First-principles data

Calculations on the interface of SrHfO₃ with BaSnO₃, pseudomorphic on PbHfO₃(001) with a dielectric-dependent hybrid + spin-orbit coupling yield a barrier height for holes going from SrHfO₃ to BaSnO₃ of 0.038 eV, a calculated band gap E_g of SrHfO₃ of 6.426 eV and a calculated band gap E_g of BaSnO₃ of 3.130 eV.
With DFT-r2SCAN, we obtain for BaVF₇ (P2₁/m, monoclinic) an elastic stiffness constant C46 of -6.3 GPa.